DFT results

Ga3Al2P3S3 (space group Pmm2); r2SCAN meta-GGA; unit-cell volume: 233.2 Å³; number of formula units Z: 1
BaZn2Sb (space group P4mm); SCAN+rVV10; cell volume: 113.2 Å³; number of formula units Z: 1; volume per atom: 28.30 Å³
NaLi2Ba3SbBi2 (space group Amm2); BEEF-vdW; unit cell volume: 633.4 Å³; number of formula units Z: 2
CaAg2ZrF8 (space group I-4); r2SCAN meta-GGA; unit cell volume: 336.5 Å³; number of formula units Z: 2; volume per atom: 14.02 Å³
CaMnSnO4 (space group Pmc21); HSE06 hybrid DFT; unit cell volume: 170.7 Å³; number of formula units Z: 2
α-CaH2; DFT (PBE); unit-cell volume: 142.6 Å³; number of formula units Z: 4
Ga4As3N (space group Pm-3m); PET-OMat-S (machine-learned potential); unit-cell volume (Z = 1): 140.0 Å³
MoAg2Cu (space group I4/mmm); MACE-MPA-0 (machine-learned potential); cell volume V (8 atoms): 128.8 Å³; volume per atom: 16.10 Å³
Cu5Zn6 (space group Immm); r2SCAN meta-GGA; unit cell volume: 286.4 Å³; number of formula units Z: 2
α-Cr; HSE06 hybrid DFT; volume of the conventional unit cell: 22.22 Å³; number of atoms in the cell: 2
Zr5Se3S (space group Cm); MACE-MPA-0 (machine-learned potential); unit cell volume (18 atoms): 395.2 Å³; volume per atom: 21.95 Å³
NaAgAl2Se4 (space group I-4); r²SCAN+rVV10; cell volume (16 atoms): 401.3 Å³
Cu4SnPbS4Se2 (space group Cm); DFT (PBEsol); conventional cell volume (24 atoms): 504.7 Å³; volume per atom: 21.03 Å³
BiMn7O12 (space group C2/m); HSE06 hybrid DFT; cell volume V (Z = 2): 415.2 Å³
SrMnFeF7 (space group C2); PBE+U; volume of the unit cell (40 atoms): 558.8 Å³
Ni7GeC32O32 (space group R3); r²SCAN+rVV10; unit cell volume (hexagonal axes): 3538 Å³; number of atoms in the cell: 216
LiH2N (space group P-421m); DFT-LDA; unit-cell volume (Z = 2): 53.09 Å³
IrCoIn2 (space group P4/mmm); r2SCAN meta-GGA; volume of the conventional unit cell: 64.26 Å³; number of atoms in the cell: 4; volume per atom: 16.07 Å³
Sr4TeSe3 (space group Pmmm); MACE-MPA-0 (machine-learned potential); conventional cell volume: 263.2 Å³; number of formula units Z: 1
SrIrPdSn2 (space group P4/nmm); r2SCAN meta-GGA; unit cell volume: 225.7 Å³; number of formula units Z: 2
In3PSb2 (space group Cm); DFT (PBEsol); conventional cell volume: 302.1 Å³; number of formula units Z: 2
beta-GeTe; r²SCAN+SOC; volume of the unit cell (Z = 4): 213.2 Å³
Ge7C5 (space group R3); DFT (PBEsol); unit-cell volume (hexagonal axes): 488.8 Å³; number of atoms in the cell: 36
Sc4AlGaN6 (space group Cm); DFT (PBEsol); volume of the conventional unit cell: 251.0 Å³; number of atoms in the cell: 24